Simulation summary

Ta2MoFe6 [#187] was studied in DFT-r2SCAN, where its modulus of rigidity (G) equals 109 GPa and its Young's modulus E equals 276 GPa.
FePdSe4 [#12] was studied in r2SCAN+rVV10, where its modulus of rigidity (G) equals 24.0 GPa, its Young's modulus E equals 62.6 GPa, its Poisson ratio (ν) equals 0.30, its mass density equals 6.72 g cm⁻³, its bulk modulus −V(∂P/∂V) equals 47.3 GPa and its universal anisotropy index A^U equals 2.8.
Cr2TaS6 [#12] was studied in r2SCAN+rVV10, where its modulus of rigidity (G) equals 20.8 GPa, its Young's modulus E equals 52.9 GPa, its Poisson ratio (ν) equals 0.27, its mass density equals 4.60 g cm⁻³, its bulk modulus −V(∂P/∂V) equals 32.4 GPa and its universal anisotropy index A^U equals 6.1.
Within DFT-r2SCAN, TaN [#187] is found to have a modulus of rigidity (G) of 230 GPa and a Young's modulus E of 566 GPa. As measured, TaN (ε, P-62m) has a Young's modulus of 575.65 GPa (293 K).
SrSi2 [#212] was studied in DFT-r2SCAN, where its modulus of rigidity (G) equals 35.0 GPa, its Young's modulus E equals 88.6 GPa, its Poisson ratio (ν) equals 0.27, its mass density equals 3.41 g cm⁻³, its bulk modulus −V(∂P/∂V) equals 63.3 GPa and its universal anisotropy index A^U equals 0.89. In experiments on SrSi2 (P4332), the density is 3.35 g/cm³ (cubic) and the bulk modulus is 50.3 GPa (SrSi2 type).
Sr3UN4 [Fmm2] was studied in DFT-r2SCAN, where its modulus of rigidity (G) equals 46 GPa and its Young's modulus E equals 118 GPa.
Within DFT-r2SCAN, Ni3Cu [Pm-3m] is found to have a modulus of rigidity (G) of 88 GPa and a Young's modulus E of 231 GPa.
Within r2SCAN+rVV10, 1T-PtS2 is found to have a modulus of rigidity (G) of 35.3 GPa, a Young's modulus E of 85.6 GPa, a Poisson ratio (ν) of 0.21, a mass density of 7.68 g cm⁻³, a bulk modulus −V(∂P/∂V) of 23.3 GPa and a universal anisotropy index A^U of 7.2. When it is measured, the density is 7.66 g/cm³ (hexagonal, powder).